[r²SCAN+rVV10] Sr2Ag4SnBi3 [P-4m2]: mean Bader charge (Sr) = 1.44 e, mean Bader charge (Ag) = -0.32 e, mean Bader charge (Sn) = -0.12 e, mean Bader charge (Bi) = -0.49 e
[r²SCAN+rVV10] SnSiSe3 [P21/c]: mean Bader charge (Sn) = 0.97 e, mean Bader charge (Si) = 2.20 e, mean Bader charge (Se) = -1.06 e
[r²SCAN] Cr3 K1 S5 [C2/m, no. 12]: mean Bader charge (K) = 0.83 e, mean Bader charge (Cr) = 1.40 e, mean Bader charge (S) = -1.01 e
[r²SCAN] Ti5CoSb2 [I4/mcm]: mean Bader charge (Ti) = 1.06 e, mean Bader charge (Co) = -1.79 e, mean Bader charge (Sb) = -1.75 e
[r²SCAN] Au1 Ir1 La2 [R-3m, no. 166]: mean Bader charge (La) = 1.48 e, mean Bader charge (Ir) = -1.79 e, mean Bader charge (Au) = -1.16 e
[r²SCAN] Cu1 Ga2 Sr2 Zn1 [Ibam, no. 72]: mean Bader charge (Sr) = 1.28 e, mean Bader charge (Cu) = -0.44 e, mean Bader charge (Zn) = -0.32 e, mean Bader charge (Ga) = -0.90 e
[r²SCAN+rVV10] Mg1 Pt1 Sr2 [R3m, no. 160]: mean Bader charge (Sr) = 0.97 e, mean Bader charge (Mg) = 1.11 e, mean Bader charge (Pt) = -3.06 e
[r²SCAN] Cu1 Gd1 O1 Te1 [P4/nmm, no. 129]: mean Bader charge (Gd) = 2.04 e, mean Bader charge (Cu) = 0.24 e, mean Bader charge (O) = -1.37 e, mean Bader charge (Te) = -0.90 e
[r²SCAN] HfPd6Au [P4/mmm]: mean Bader charge (Hf) = 1.88 e, mean Bader charge (Pd) = -0.28 e, mean Bader charge (Au) = -0.20 e
[r²SCAN+U] K1 Mo2 O8 Pu1 [P-3m1, no. 164]: mean Bader charge (K) = 0.89 e, mean Bader charge (Pu) = 2.29 e, mean Bader charge (Mo) = 2.76 e, mean Bader charge (O) = -1.09 e
[r²SCAN] Pd3 Pt1 Sc4 [R-3m, no. 166]: mean Bader charge (Sc) = 1.62 e, mean Bader charge (Pd) = -1.49 e, mean Bader charge (Pt) = -2.02 e
[r²SCAN] Cu2 Sc2 Sn1 [Cmmm, no. 65]: mean Bader charge (Sc) = 1.52 e, mean Bader charge (Cu) = -0.96 e, mean Bader charge (Sn) = -1.13 e
[r²SCAN] Al2 Co2 Fe2 Ir1 Ni1 [P-4m2, no. 115]: mean Bader charge (Fe) = 0.46 e, mean Bader charge (Co) = -0.61 e, mean Bader charge (Ni) = -1.19 e, mean Bader charge (Ir) = -2.44 e, mean Bader charge (Al) = 1.96 e
[r²SCAN] B2 Co2 Sc1 [I4/mmm, no. 139]: mean Bader charge (Sc) = 1.67 e, mean Bader charge (Co) = -0.23 e, mean Bader charge (B) = -0.60 e
[r²SCAN+rVV10] HfTeSe [P3m1]: mean Bader charge (Hf) = 1.94 e, mean Bader charge (Te) = -0.87 e, mean Bader charge (Se) = -1.08 e
[r²SCAN+rVV10] Cl6 Ga1 Li1 Zn2 [C2/c, no. 15]: mean Bader charge (Li) = 0.91 e, mean Bader charge (Zn) = 1.19 e, mean Bader charge (Ga) = 0.76 e, mean Bader charge (Cl) = -0.68 e